DFT results

Calculations on CdPd2Ca2 [Immm] (element: Cd) with r2SCAN, harmonic yield a ratio of the lowest phonon gap's upper edge to its lower (1 if there is no gap) by r2SCAN of 1, a zero-point energy by r2SCAN of 22.9 meV per atom, a vibrational entropy at 298 K by r2SCAN of 202.5 J/(mol K), a mean frequency of Cd's vibrations by r2SCAN of 104 cm⁻¹, a mean force constant of Cd by r2SCAN of 88 N/m and a root-mean-square displacement of Cd along one axis at 0 K by r2SCAN of 0.0426 Å.